Computed values

crystal	symmetry	system	theory	average binding energy of interstitial Mg [eV]	V_avg for Mg intercalation [V]	ΔV/V_0 on Mg insertion [%]	magnesium atoms accommodated per host formula unit	energy of the Mg-filled structure relative to competing phases [meV atom⁻¹]
MnScTi4Se12	P-31m	element: Mg	r2SCAN+rVV10	2.73	1.36	7.1	1	42